DFT results

compound, symmetry, theory, result
rhombohedral CsF6Re, R-3, DFT-r2SCAN, vibrational free energy (50 K) 45 meV/atom; vibrational free energy (100 K) 39 meV/atom; vibrational free energy (200 K) 18 meV/atom; vibrational free energy (298 K) -13 meV/atom; vibrational free energy (600 K) -147 meV/atom; vibrational free energy (1000 K) -382 meV/atom
tetragonal Ag2CuS4Sb, I-42m, DFT-r2SCAN, vibrational free energy (50 K) 29 meV/atom; vibrational free energy (100 K) 23 meV/atom; vibrational free energy (200 K) -1 meV/atom; vibrational free energy (298 K) -35 meV/atom; vibrational free energy (600 K) -183 meV/atom; vibrational free energy (1000 K) -439 meV/atom
AgCrP2Se6, C2, r2SCAN+rVV10, vibrational free energy (50 K) 34 meV/atom; vibrational free energy (100 K) 29 meV/atom; vibrational free energy (298 K) -24 meV/atom; vibrational free energy (600 K) -163 meV/atom; vibrational free energy (1000 K) -406 meV/atom
monoclinic Ca2O5Te, C2/c, DFT-r2SCAN, vibrational free energy (50 K) 67 meV/atom; vibrational free energy (100 K) 66 meV/atom; vibrational free energy (200 K) 57 meV/atom; vibrational free energy (298 K) 42 meV/atom; vibrational free energy (600 K) -42 meV/atom; vibrational free energy (1000 K) -209 meV/atom
pyrochlore In2Mn2O7, -, r2SCAN+U, vibrational free energy (50 K) 70 meV/atom; vibrational free energy (100 K) 69 meV/atom; vibrational free energy (200 K) 61 meV/atom; vibrational free energy (298 K) 46 meV/atom; vibrational free energy (600 K) -36 meV/atom; vibrational free energy (1000 K) -199 meV/atom
hexagonal Cs3F9Fe2, P6_3/mmc, r2SCAN+U, vibrational free energy (50 K) 40 meV/atom; vibrational free energy (100 K) 36 meV/atom; vibrational free energy (200 K) 16 meV/atom; vibrational free energy (298 K) -12 meV/atom; vibrational free energy (600 K) -142 meV/atom; vibrational free energy (1000 K) -371 meV/atom
orthorhombic CuInSSe, I2_12_12_1, DFT-r2SCAN, vibrational free energy (50 K) 29 meV/atom; vibrational free energy (100 K) 24 meV/atom; vibrational free energy (200 K) 2 meV/atom; vibrational free energy (298 K) -31 meV/atom; vibrational free energy (600 K) -174 meV/atom; vibrational free energy (1000 K) -423 meV/atom
Ba2YInSe5, Cmc21, r2SCAN+rVV10, vibrational free energy (50 K) 21 meV/atom; vibrational free energy (100 K) 15 meV/atom; vibrational free energy (200 K) -11 meV/atom; vibrational free energy (298 K) -49 meV/atom; vibrational free energy (600 K) -208 meV/atom; vibrational free energy (1000 K) -480 meV/atom
Cr4GeS8, F-43m, DFT-r2SCAN, vibrational free energy (50 K) 47 meV/atom; vibrational free energy (100 K) 45 meV/atom; vibrational free energy (200 K) 34 meV/atom; vibrational free energy (298 K) 13 meV/atom; vibrational free energy (600 K) -90 meV/atom; vibrational free energy (1000 K) -285 meV/atom
monoclinic CrO4Sn, P2_1/c, r2SCAN+U, vibrational free energy (50 K) 74 meV/atom; vibrational free energy (100 K) 73 meV/atom; vibrational free energy (200 K) 66 meV/atom; vibrational free energy (298 K) 53 meV/atom; vibrational free energy (600 K) -22 meV/atom; vibrational free energy (1000 K) -176 meV/atom
orthorhombic O9P2SrV2, Pnma, r2SCAN+U, vibrational free energy (50 K) 87 meV/atom; vibrational free energy (100 K) 85 meV/atom; vibrational free energy (200 K) 77 meV/atom; vibrational free energy (298 K) 63 meV/atom; vibrational free energy (600 K) -14 meV/atom; vibrational free energy (1000 K) -167 meV/atom
rhombohedral CrMn3S6, R-3, DFT-r2SCAN, vibrational free energy (50 K) 38 meV/atom; vibrational free energy (100 K) 36 meV/atom; vibrational free energy (200 K) 21 meV/atom; vibrational free energy (298 K) -4 meV/atom; vibrational free energy (600 K) -122 meV/atom; vibrational free energy (1000 K) -337 meV/atom
monoclinic BaMn2O4, P2_1/m, r2SCAN+U, vibrational free energy (50 K) 60 meV/atom; vibrational free energy (100 K) 58 meV/atom; vibrational free energy (200 K) 48 meV/atom; vibrational free energy (298 K) 30 meV/atom; vibrational free energy (600 K) -64 meV/atom; vibrational free energy (1000 K) -243 meV/atom
orthorhombic barium hydroxybromide (Ba(OH)Br), Pnma, DFT-r2SCAN, vibrational free energy (50 K) 92 meV/atom; vibrational free energy (100 K) 87 meV/atom; vibrational free energy (200 K) 67 meV/atom; vibrational free energy (298 K) 37 meV/atom; vibrational free energy (600 K) -91 meV/atom; vibrational free energy (1000 K) -315 meV/atom
monoclinic AgF4OV, P2_1/c, DFT-r2SCAN, vibrational free energy (50 K) 55 meV/atom; vibrational free energy (100 K) 51 meV/atom; vibrational free energy (200 K) 35 meV/atom; vibrational free energy (298 K) 11 meV/atom; vibrational free energy (600 K) -102 meV/atom; vibrational free energy (1000 K) -307 meV/atom
orthorhombic AuBaFS, Cmme, DFT-r2SCAN, vibrational free energy (50 K) 28 meV/atom; vibrational free energy (100 K) 22 meV/atom; vibrational free energy (200 K) -2 meV/atom; vibrational free energy (298 K) -36 meV/atom; vibrational free energy (600 K) -185 meV/atom; vibrational free energy (1000 K) -442 meV/atom